Calculated properties

compound  symmetry  functional  result
Mo3Ta2Ti2  C2/m  DFT-r2SCAN  modulus of rigidity 67.0 GPa; tensile modulus 181 GPa; transverse contraction ratio 0.35; crystal density 10.7 g/cm^3; bulk modulus B 200 GPa; universal anisotropy index (5G_V/G_R + K_V/K_R − 6) 0.44
LaTlBr4  C2/c  r2SCAN+rVV10 shifted to the HSE06 gap  direct absorption onset at α = 1 μm⁻¹ 4.74 eV; calculated blueshift of the absorption onset from the bandgap 0.08 eV; direct absorption onset at α = 10 μm⁻¹ 5.39 eV; coefficient of direct absorption for 589 nm light 0.00 per μm; ideal solar conversion efficiency of a 0.5 micron thick PV cell without phonon-assisted absorption 0.0 %